Calculated properties

DFT-r2SCAN predicts that a (01-12)-oriented surface of Ba2LuBiO6 (R-3, no. 148) has a ΔE_H* (anion site) of -1.57 eV.